Computed values

- F5LaSr (space group P4/mmm, no. 123): SevenNet-0+D3(BJ) (machine-learned potential) unit cell volume (7 atoms) 101.4 Å³
- As2KMg3PZn (space group Pmm2, no. 25): PET-OMat-S+D3(BJ) (machine-learned potential) unit cell volume (Z = 1) 181.2 Å³, volume per atom 22.65 Å³
- CaCuOTe (space group Pmmm): GGA-PBE unit cell volume 92.61 Å³, number of atoms in the cell 4, volume per atom 23.15 Å³
- C4TaV2W (space group Pmm2, no. 25): SOGGA unit cell volume (8 atoms) 77.53 Å³
- NaSn2P3 (space group Cmc21): r²SCAN unit cell volume 649.9 Å³, number of formula units Z 4, volume per atom 27.08 Å³
- AlFe2Os2SbTi2 (space group P-4m2, no. 115): r²SCAN unit cell volume (Z = 1) 111.0 Å³
- AlMo4Nb (space group P-3m1, no. 164): GGA-PBEsol unit cell volume 93.30 Å³, number of atoms in the cell 6
- AsIrTh (space group P6_3/mmc, no. 194): GGA-PBE unit cell volume (6 atoms) 127.9 Å³
- RuNi3GeSi3 (space group R3): r²SCAN unit cell volume (hexagonal axes, Z = 3) 285.6 Å³
- Fe2O5P (space group I4_1md, no. 109): r2SCAN+U unit cell volume 360.3 Å³, number of formula units Z 4
- MgReN3 (space group Cc): r²SCAN unit cell volume (Z = 4) 360.2 Å³
- TiTaSi4 (space group F222): GGA-PBE unit cell volume 346.3 Å³, number of formula units Z 4
- Y3GeS2 (space group P3112): r²SCAN unit cell volume 409.1 Å³, number of formula units Z 3
- LaHgI3Br2 (space group Pm): r2SCAN+rVV10 unit cell volume 555.0 Å³, number of atoms in the cell 14
- Ge5Se4Te (space group I4/mmm, no. 139): PET-OMat-S (machine-learned potential) unit cell volume 474.7 Å³, number of formula units Z 2
- OSSi (space group I2_12_12_1, no. 24): MACE-MPA-0 (machine-learned potential) unit cell volume (12 atoms) 222.9 Å³
- Al4CO4 (aluminium tetraoxycarbide) (space group Cmc2_1, no. 36): r2SCAN+D3(BJ)-ATM unit cell volume (36 atoms) 442.6 Å³, volume per atom 12.29 Å³
- Pt2Sn2Y (space group I4/mmm, no. 139): PET-OMat-S (machine-learned potential) unit cell volume (10 atoms) 226.4 Å³
- AgCdCuSe4Si (space group Pc, no. 7): r2SCAN+rVV10 unit cell volume (Z = 2) 377.4 Å³
- Co2YZn9 (space group I4_1/amd, no. 141): r²SCAN unit cell volume 705.6 Å³, number of atoms in the cell 48
- rock-salt HfN (space group Fm-3m): GGA-PBE unit cell volume 93.71 Å³, number of formula units Z 4, volume per atom 11.71 Å³
- MoPAs (space group Cmc21): r²SCAN unit cell volume 190.1 Å³, number of formula units Z 4
- AgCNO (space group Cm, no. 8): rVV10 unit cell volume 471.7 Å³, number of formula units Z 8, volume per atom 14.74 Å³
- Co2PtNi2Al5 (space group P4/mmm): MACE-MPA-0 (machine-learned potential) unit cell volume 123.5 Å³, number of formula units Z 1, volume per atom 12.35 Å³
- CGa2Ti6 (space group P4/mmm, no. 123): PET-OMat-S (machine-learned potential) unit cell volume 137.3 Å³, number of formula units Z 1
- Se2TlY (space group R-3m, no. 166): DFT-LDA unit cell volume (hexagonal axes, Z = 3) 320.1 Å³, volume per atom 26.67 Å³
- ordered In0.5Al0.5P0.5Sb0.5 (space group P222_1, no. 17): DFT-LDA unit cell volume (8 atoms) 210.5 Å³
- SiW2 (space group I4/mcm, no. 140): PET-OMat-S (machine-learned potential) unit cell volume 176.7 Å³, number of atoms in the cell 12
- NbSn2 (space group Fddd, no. 70): GGA-PBE unit cell volume (Z = 16) 1095 Å³
- PdPt5Ge3 (space group Amm2): GGA-PBEsol unit cell volume 272.7 Å³, number of formula units Z 2
- AsKMn4S3 (space group Amm2, no. 38): r2SCANh unit cell volume (Z = 2) 473.8 Å³
- bismuthinite (bismuth trisulfide) (space group Pnma, no. 62): rev-vdW-DF2 unit cell volume (Z = 4) 499.3 Å³